r2SCAN+rVV10 gives Rb4BiNp3Te8 in R-3m a ΔE$_{f}$ of -1.3 eV per atom.

DFT (PBEsol) gives Zn5S2SeTe2 in R3m a ΔE$_{f}$ of -0.6 eV per atom.